Computed values

- C11H6ClO3P in P-1: r²SCAN+rVV10 shifted to the HSE06 gap refractive index at 589 nm nearly normal to the bc plane 1.69, refractive index at 589 nm for light polarized at 5° to b 2.13, refractive index (589 nm, 14° from c) 2.22
- Fr2CoS2 in Ibam: r²SCAN+rVV10 shifted to the HSE06 gap a-axis refractive index at 589 nm 2.06, b-axis refractive index at 589 nm 2.06, real part of the refractive index for E ∥ c at 589 nm 2.25
- F5K2OV in Cm: r²SCAN shifted to the HSE06 gap refractive index (589 nm, 34° from c) 1.52, b-axis refractive index at 589 nm 1.53, principal refractive index at 589 nm (34° from a) 1.70
- O3PaRa in Pnma: r²SCAN shifted to the HSE06 gap a-axis refractive index at 589 nm 2.20, b-axis refractive index at 589 nm 2.18, real part of the refractive index for E ∥ c at 589 nm 2.19
- FrSbO3 in R-3: r²SCAN+rVV10 shifted to the HSE06 gap index of refraction at 589 nm for light polarized perpendicular to the c-axis 1.77, real part of the refractive index for E ∥ c at 589 nm 1.78
- C4H8Cl2N8Zn in P-1: r²SCAN+rVV10 shifted to the HSE06 gap refractive index (589 nm, 34° from c) 1.56, refractive index at 589 nm for light polarized at 25° to b 1.75, principal refractive index at 589 nm (41° from a) 1.88
- Tl2MnGaSe4 in I-4: r²SCAN+rVV10 shifted to the HSE06 gap index of refraction at 589 nm for light polarized perpendicular to the c-axis 3.08, real part of the refractive index for E ∥ c at 589 nm 2.84
- Au2NaRbSe2 in Amm2: r²SCAN+rVV10 shifted to the HSE06 gap a-axis refractive index at 589 nm 2.73, b-axis refractive index at 589 nm 2.16, real part of the refractive index for E ∥ c at 589 nm 2.58
- Cl6RbSrY in P-31c: r²SCAN+rVV10 shifted to the HSE06 gap index of refraction at 589 nm for light polarized perpendicular to the c-axis 1.64, real part of the refractive index for E ∥ c at 589 nm 1.62
- CoLi4MnO6 in C2: r²SCAN+U shifted to the HSE06 gap refractive index (589 nm, 4° from c) 2.31, refractive index at 589 nm nearly normal to the bc plane 2.54, b-axis refractive index at 589 nm 2.58
- B6P in R-3m: r²SCAN shifted to the HSE06 gap index of refraction at 589 nm for light polarized perpendicular to the c-axis 2.72, real part of the refractive index for E ∥ c at 589 nm 2.77 [measured: refractive index 2.8 (at 589 nm, in the basal plane, 300 K)]
- AmCs3F8 in I4/mmm: r²SCAN shifted to the HSE06 gap index of refraction at 589 nm for light polarized perpendicular to the c-axis 1.64, real part of the refractive index for E ∥ c at 589 nm 1.66
- KP3Rb in Fmmm: r²SCAN+rVV10 shifted to the HSE06 gap a-axis refractive index at 589 nm 3.13, b-axis refractive index at 589 nm 2.25, real part of the refractive index for E ∥ c at 589 nm 3.80
- Cl4CoRa in I4_1/amd: r²SCAN+U+rVV10 shifted to the HSE06 gap index of refraction at 589 nm for light polarized perpendicular to the c-axis 1.66, real part of the refractive index for E ∥ c at 589 nm 1.69
- Cl4F2OsTl2 in C2/m: r²SCAN+rVV10 shifted to the HSE06 gap refractive index (589 nm, 48° from c) 2.06, b-axis refractive index at 589 nm 2.24, principal refractive index at 589 nm (39° from a) 2.44
- Li3P2Ra in C2/m: r²SCAN shifted to the HSE06 gap b-axis refractive index at 589 nm 3.07, refractive index n at 589 nm for polarisation normal to (100) 3.05, real part of the refractive index for E ∥ c at 589 nm 3.15